compound; space group; system; functional; isomer shift δ at the Os site referred to the iridium-189 source [mm/s]
Br8Fe2Os; C2/m, no. 12; osmium-189 Mössbauer spectra; r2SCAN+rVV10; 1.42